First-principles data

With r²SCAN, we obtain for monoclinic CaHOAt (C2/m) a cell volume V of 358.2 Å³, a number of formula units Z of 4 and a volume per atom of 22.39 Å³.
Calculations on tetragonal magnesium tin zinc oxide (Mg2Sn5ZnO8) (P4mm) with rev-vdW-DF2 yield a cell volume V (16 atoms) of 264.8 Å³ and a volume per atom of 16.55 Å³.
Calculations on trigonal gallium aluminum arsenide (GaAlAs2) (P3m1) with PBEsol yield a cell volume V of 91.00 Å³, a number of formula units Z of 1 and a volume per atom of 22.75 Å³.
Calculations on trigonal rubidium copper indium fluoride (RbCuInF6) (P-31c) with PBEsol yield a cell volume V of 316.1 Å³, a number of atoms in the cell of 18 and a volume per atom of 17.56 Å³.
With r²SCAN, we obtain for MgRu2Ir3 (P4mm) a cell volume V of 85.92 Å³, a number of atoms in the cell of 6 and a volume per atom of 14.32 Å³.
Calculations on calcio-olivine (dicalcium silicate) with PET-OMat-S (machine-learned potential) yield a cell volume V (Z = 4) of 395.6 Å³.
Calculations on monoclinic V2SBr4 (C2/c) with r2SCAN+U+rVV10 yield a cell volume V (28 atoms) of 812.3 Å³.
With PBEsol, we obtain for CrRu3 (P-6m2) a cell volume V (4 atoms) of 51.56 Å³.
Calculations on trigonal AgCuClBr (P3m1) with PET-OMat-S (machine-learned potential) yield a cell volume V (Z = 1) of 100.3 Å³.
With r2SCAN0, we obtain for rhombohedral lithium magnesium fluoride (LiMgF3) (R-3c) a cell volume V (hexagonal axes) of 298.8 Å³ and a number of atoms in the cell of 30.
Calculations on hexagonal chromium monotelluride with PBE (remark: not the ground state) yield a cell volume V of 89.38 Å³, a number of atoms in the cell of 4 and a volume per atom of 22.34 Å³.
Calculations on tetragonal intermetallic Ta5Mo (P4/mmm) with PBEsol yield a cell volume V (6 atoms) of 103.2 Å³.